orthorhombic Cs2ZnO2 [Ibam]
functional: PBEsol, harmonic
PBEsol first phonon gap edge ratio (upper/lower, 1 if gapless): 1.22
zero-point vibrational energy calculated with PBEsol: 33.3 meV per atom
vibrational contribution to the entropy at T = 298 K from DFT-PBEsol: 195.5 J/(mol K)